HSE06 hybrid DFT predicts that C20H14F4O4 (space group P-1) has a theoretical band gap of 3.01 eV.